Computed values

La3Mg3IrAu2 (P-62m)
functional: r²SCAN
ε_2^inter(0.5 eV): 80
ε_2^inter(0.75 eV): 59
ε_2^inter(1 eV): 24
ε_2^inter(1.25 eV): 17
ε_2^inter(1.5 eV): 19
ε_2^inter(2 eV): 15

Mg2Sn5 (Pmmn)
functional: r²SCAN
ε_2^inter(0.5 eV): 135
ε_2^inter(0.75 eV): 101
ε_2^inter(1 eV): 82
ε_2^inter(1.25 eV): 64
ε_2^inter(1.5 eV): 50
ε_2^inter(2 eV): 27

Pd8Cu2Sn (C2/m)
functional: r²SCAN
ε_2^inter(3 eV): 11
ε_2^inter(5 eV): 5.5

SrCoSn3 (I4mm)
functional: r²SCAN
ε_2^inter(3 eV): 16
ε_2^inter(5 eV): 6.8

MgMnCu4Ga2 (P4/mmm)
functional: r²SCAN
ε_2^inter(0.5 eV): 56
ε_2^inter(0.75 eV): 30
ε_2^inter(1 eV): 19
ε_2^inter(1.25 eV): 17
ε_2^inter(1.5 eV): 13
ε_2^inter(2 eV): 15

Rh2CrGa (P4/mmm)
functional: r²SCAN
ε_2^inter(3 eV): 15
ε_2^inter(5 eV): 9.3

Sc3Cu4Ga4 (Immm)
functional: r²SCAN
ε_2^inter(3 eV): 8.7
ε_2^inter(5 eV): 9.5

Pd2Ag3Au (P-3m1)
functional: r²SCAN
ε_2^inter(0.5 eV): 51
ε_2^inter(0.75 eV): 30
ε_2^inter(1 eV): 24
ε_2^inter(1.25 eV): 22
ε_2^inter(1.5 eV): 18
ε_2^inter(2 eV): 15

Hf2ZnGa (Amm2)
functional: r²SCAN
ε_2^inter(3 eV): 9.2
ε_2^inter(5 eV): 11

Ca2Ru2Rh3B4 (Fmmm)
functional: r²SCAN
ε_2^inter(3 eV): 10
ε_2^inter(5 eV): 7.3

Ba3ScTa2O9 (P-3m1)
functional: r²SCAN
ε_2^inter(3 eV): 0.02
ε_2^inter(5 eV): 1.8

Zr4Rh3Ir (I4/mmm)
functional: r²SCAN
ε_2^inter(3 eV): 12
ε_2^inter(5 eV): 12

ZrPd8 (I4/mmm)
functional: r²SCAN
ε_2^inter(3 eV): 19
ε_2^inter(5 eV): 6.4

Pd2CuAg6 (C2/m)
functional: r²SCAN
ε_2^inter(0.5 eV): 27
ε_2^inter(0.75 eV): 13
ε_2^inter(1 eV): 11
ε_2^inter(1.25 eV): 11
ε_2^inter(1.5 eV): 11
ε_2^inter(2 eV): 10

ordered Hf0.5Ti0.5Ga (P4/mmm)
functional: r²SCAN
ε_2^inter(0.5 eV): 59
ε_2^inter(0.75 eV): 29
ε_2^inter(1 eV): 18
ε_2^inter(1.25 eV): 20
ε_2^inter(1.5 eV): 21
ε_2^inter(2 eV): 17

Ba2Zn3Ga (Cm)
functional: r²SCAN
ε_2^inter(3 eV): 11
ε_2^inter(5 eV): 4.3

Rh2SbAs (P21/m)
functional: r²SCAN
ε_2^inter(3 eV): 14
ε_2^inter(5 eV): 14

BaCu2Sb2 (P4/nmm)
functional: r²SCAN
ε_2^inter(0.5 eV): 39
ε_2^inter(0.75 eV): 21
ε_2^inter(1 eV): 12
ε_2^inter(1.25 eV): 5.9
ε_2^inter(1.5 eV): 4.7
ε_2^inter(2 eV): 7.7

Mg3Au2Al (Ibam)
functional: r²SCAN
ε_2^inter(0.5 eV): 148
ε_2^inter(0.75 eV): 101
ε_2^inter(1 eV): 62
ε_2^inter(1.25 eV): 37
ε_2^inter(1.5 eV): 22
ε_2^inter(2 eV): 11

CaRhZn4 (Pmma)
functional: r²SCAN
ε_2^inter(0.5 eV): 86
ε_2^inter(0.75 eV): 75
ε_2^inter(1 eV): 52
ε_2^inter(1.25 eV): 40
ε_2^inter(1.5 eV): 26
ε_2^inter(2 eV): 14

ScPt2Cu (Pmmm)
functional: r²SCAN
ε_2^inter(0.5 eV): 24
ε_2^inter(0.75 eV): 25
ε_2^inter(1 eV): 31
ε_2^inter(1.25 eV): 26
ε_2^inter(1.5 eV): 26
ε_2^inter(2 eV): 23

Fe3Cu (Cmmm)
functional: r²SCAN
ε_2^inter(3 eV): 13
ε_2^inter(5 eV): 5.5

Sr2PtGe3 (Pmm2)
functional: r²SCAN
ε_2^inter(3 eV): 11
ε_2^inter(5 eV): 5.5

Y7In3N2 (Cmmm)
functional: r²SCAN
ε_2^inter(3 eV): 11
ε_2^inter(5 eV): 7.4

La10Al5Br4 (I4/mcm)
functional: r2SCAN+rVV10
ε_2^inter(0.5 eV): 41
ε_2^inter(0.75 eV): 40
ε_2^inter(1 eV): 28
ε_2^inter(1.25 eV): 23
ε_2^inter(1.5 eV): 21
ε_2^inter(2 eV): 17

Y3Ir9Sn3Si2 (P-62m)
functional: r²SCAN
ε_2^inter(3 eV): 13
ε_2^inter(5 eV): 10

Nb2PdSn (Immm)
functional: r²SCAN
ε_2^inter(3 eV): 16
ε_2^inter(5 eV): 11

ScMg14Zn (P4/mmm)
functional: r²SCAN
ε_2^inter(0.5 eV): 209
ε_2^inter(0.75 eV): 116
ε_2^inter(1 eV): 71
ε_2^inter(1.25 eV): 48
ε_2^inter(1.5 eV): 31
ε_2^inter(2 eV): 14

La5Ru2Ag (I4/mcm)
functional: r²SCAN
ε_2^inter(0.5 eV): 98
ε_2^inter(0.75 eV): 62
ε_2^inter(1 eV): 46
ε_2^inter(1.25 eV): 35
ε_2^inter(1.5 eV): 29
ε_2^inter(2 eV): 22

Ba2CaCu2 (P4/mbm)
functional: r²SCAN
ε_2^inter(0.5 eV): 70
ε_2^inter(0.75 eV): 47
ε_2^inter(1 eV): 36
ε_2^inter(1.25 eV): 22
ε_2^inter(1.5 eV): 17
ε_2^inter(2 eV): 8.3

LaY3Al2 (Pmc21)
functional: r²SCAN
ε_2^inter(0.5 eV): 53
ε_2^inter(0.75 eV): 51
ε_2^inter(1 eV): 38
ε_2^inter(1.25 eV): 33
ε_2^inter(1.5 eV): 26
ε_2^inter(2 eV): 18

Mg8Zn3Ga2 (Cmmm)
functional: r²SCAN
ε_2^inter(3 eV): 12
ε_2^inter(5 eV): 2.1